| formula | symmetry | system | theory | result |
|---|---|---|---|---|
| I2Sr | R-3, no. 148 | - | r²SCAN+rVV10 | magnetic moment 0.0 μB per atom |
| O3ScY | P-3m1, no. 164 | superlattice period 2 + 2 | PBE | electron effective mass 1.04 electron masses |
| MnO3Tc | R3, no. 146 | - | r²SCAN+U | formation energy -1.8 eV per atom |
| Li3MoNiO5 | P-1, no. 2 | - | derived from harmonic phonons (r²SCAN+U, with PBEsol+U's Born charges) | harmonic heat capacity per volume at 298 K by r2SCAN+U 3.51 MJ/(m³·K) |